Crystal	Space group	Functional	Remark	Total magnetic moment [μB per formula unit]
KLi2VS4	I-42m	r²SCAN	-	0.00
TaTi2NbO8	Pmmm	PBEsol	another spin order may be lower	0.65
NaV3O8 (sodium trivanadate)	P2_1/m	r2SCAN+rVV10	-	0.00
NaFeF4 (sodium tetrafluoroferrate)	P2_12_12	r2SCAN+U	-	0.00
hexagonal Cs2NaGaF6	-	r2SCAN+rVV10	-	0.00
HoFeO3	Pnma	PBEsol	in its own antiferromagnetic order; 4f moments left out	0.00
TiAg2Au	P4/nmm	r²SCAN	-	0.00
ThPd3Be2	P6/mmm	r²SCAN	the magnetic order is undecided	0.4
RuWO6	P2/m	r2SCAN+rVV10	-	0.00
HgCdTe2	P3_221	HSE06+D3	-	0.00
BaLaPd2O4	P4/mmm	r²SCAN	-	0.00
Ta2Ru3	Pnma	r²SCAN	-	0.00
Ba2NpHfO6	C2/m	r²SCAN	-	0.00
calcite-type nickel carbonate	-	vdW-DF-cx	in its own antiferromagnetic order	0.00
TiAlSb2	P-4m2	WC	another spin order may be lower	0.90
Ba2BiTe	C2/m	r2SCAN+rVV10	-	0.00
PdIn2Te3	R-3m	PBEsol	-	0.00
LiNi2Sn	Fm-3m	PBE	-	0.00
Sc17NbMo3O36	P1	r²SCAN	the magnetic order is undecided	2.00
corundum-type Mg4Nb2O9	-	HSE06	-	0.00
Ti3GeC2	P6_3/mmc	r2SCAN-L	-	0.00
Zn2CrAl3O8	R-3m	PBEsol+U	other calculations of this phase find no net moment	3.00
Sr2CoBiO6	I4/m	PBEsol+SOC	other calculations of this phase find no net moment	1.33
CuInSe2 (copper indium diselenide)	P3m1	r2SCAN+rVV10	-	0.00